| Crystal | Symmetry | Theory | Unit cell volume [Å³] | Number of formula units Z |
|---|---|---|---|---|
| TlSeH | I4/m | r2SCAN meta-GGA | 558.7 | 8 |
| NiSe2 | P-3m1 | r2SCAN+rVV10 | 54.30 | 1 |